tetragonal Co1 Rh1 W2 [I4/mmm]; DFT-r2SCAN; interband ε2 (0.5 eV) 53; interband ε2 (0.75 eV) 52; interband ε2 (1 eV) 47; interband ε2 (1.25 eV) 46; interband ε2 (1.5 eV) 46; interband ε2 (2 eV) 37
orthorhombic Al1 La3 Si2 [Cmcm]; r²SCAN+rVV10; bulk modulus 62 GPa
monoclinic Ag2 Cd1 S2 Se2 Si1 [C2]; DFT-r2SCAN; electrons per atom (filled shells, Ag 4d) 9.9; band centre from the valence band top (filled shells, Ag 4d) -3.22 eV; electrons per atom (filled shells, Cd 4d) 10; band centre from the valence band top (filled shells, Cd 4d) -8.56 eV; electrons per atom (filled shells, Si 3p) 2.2; electrons per atom (filled shells, Se 4p) 4.8
rhombohedral Sb2Te2Se(0001) with a cubic PbF2(111) overlayer; r²SCAN+rVV10; work of separation 0.347 J/m²; shortest distance across 3.56 Å; interface dipole 0.194 eV